DFT results

With DFT (PBEsol), we obtain for BaMnGe (space group P4/nmm) (at 1 GPa) a lowest q = 0 optical phonon frequency ν_opt (minus sign if imaginary) of 61.72 cm^-1.
With PET-OMat-S (machine-learned potential), we obtain for CaInVF₆ (space group P312) (-2.25% uniaxial strain along [0001]) a lowest q = 0 optical phonon frequency ν_opt (minus sign if imaginary) of 59.53 cm^-1.
Calculations on Zr3InN (space group Pm-3m) with HISS yield a lowest q = 0 optical phonon frequency ν_opt (minus sign if imaginary) of -72.64 cm^-1.
With rVV10, we obtain for Sb2S3 (space group P21/c) (+0.8% biaxial strain in the (010) plane) a lowest q = 0 optical phonon frequency ν_opt (minus sign if imaginary) of 26.09 cm^-1.
Calculations on GaAl₃N₂P₂ (space group P3m1) (+1.5% biaxial strain in the (0001) plane) with DFT (PBEsol) yield a lowest q = 0 optical phonon frequency ν_opt (minus sign if imaginary) of 76.01 cm^-1.
With r2SCAN meta-GGA, we obtain for TiPtHg (space group P4/nmm) a lowest q = 0 optical phonon frequency ν_opt (minus sign if imaginary) of 42.34 cm^-1.
Calculations on double perovskite strontium aluminum tantalate (space group Fm3̄m) (+1.2% uniaxial strain along [001]) with DFT-LDA yield a lowest q = 0 optical phonon frequency ν_opt (minus sign if imaginary) of -78.10 cm^-1.
With DFT (PBEsol), we obtain for γ′-tetracobalt nitride (+3% biaxial strain in the (111) plane, other dimensions held) a lowest q = 0 optical phonon frequency ν_opt (minus sign if imaginary) of 85.63 cm^-1.